Computed values

Calculations on rhombohedral KLiBi2O6 (R32, No. 155) with GGA-PBEsol yield a unit cell volume (hexagonal axes) of 407.8 Å³ and a number of formula units Z of 3. With rVV10, we obtain for triclinic LiH4CoO4 (P-1, No. 2) a unit cell volume (10 atoms) of 71.79 Å³ and a volume per atom of 7.179 Å³. Calculations on rhombohedral Al3V3O8 (R-3m, No. 166) with r2SCAN+U yield a unit cell volume (hexagonal axes, 42 atoms) of 412.0 Å³. With r2SCAN+rVV10, we obtain for triclinic Ga8Bi3Sb5 (P1, No. 1) a unit cell volume (Z = 1) of 472.8 Å³ and a volume per atom of 29.55 Å³. Calculations on cubic HfV2O7 (Pa-3, No. 205) with HSE yield a unit cell volume (40 atoms) of 696.8 Å³ and a volume per atom of 17.42 Å³. With r²SCAN, we obtain for wurtzite BeSe (P63mc, No. 186) a unit cell volume of 69.07 Å³ and a number of formula units Z of 2. With r2SCAN+rVV10, we obtain for tetragonal NaBa2La4Ni2Zn16Si2 (I4/mmm, No. 139) a unit cell volume of 1144 Å³ and a number of atoms in the cell of 54. With rev-vdW-DF2, we obtain for monoclinic MoSeTe (Cm, No. 8) a unit cell volume of 554.6 Å³ and a number of formula units Z of 8. Calculations on monoclinic BaBi3O5Cl (Cm, No. 8) with r2SCAN+rVV10 yield a unit cell volume of 376.6 Å³ and a number of formula units Z of 2. With GGA-PBEsol, we obtain for monoclinic K3MgZnBiO6 (C2, No. 5) a unit cell volume (24 atoms) of 326.0 Å³ and a volume per atom of 13.58 Å³. With LDA, we obtain for graphite (C) (P63/mmc, No. 194) a unit cell volume of 34.16 Å³ and a number of atoms in the cell of 4. Calculations on hexagonal MgAu5 (P-62m, No. 189) with GGA-PBEsol yield a unit cell volume (Z = 1) of 102.0 Å³.